DFT results

Task: estimate the r2SCAN with spin–orbit coupling result for Al4SnO7 in Pmn21.
Answer: valence spin splitting 0.00 meV, conduction spin splitting 6 meV and conduction spin splitting coefficient α 0.15 eV Å